Computed values

formula & symmetry & method & volume per atom [Å^3/atom] \\
\hline
intermetallic ScTiGa & P4/nmm & PET-OMat-S (machine-learned potential) & 19 \\